Compound & Space group & Method & Remark & Isotropic average of the electron mobility at room temperature [cm2/V·s] & Basal-plane component of the electron mobility tensor at room temperature [cm2/V·s] & Electron mobility along the c axis at room temperature [cm2/V·s] & Mean electron mobility in the plane of strain at room temperature [cm2/V·s] & Cross-plane electron mobility (normal to the strained plane, 300 K) [cm2/V·s] \\
\hline
magnesium zinc oxide MgZnO2 & P4/mmm, #123 & PBEsol on HSE06 bands + spin-orbit coupling & doubtful & 316.4 & 316.1 & 316.9 & 316.1 & 316.9 \\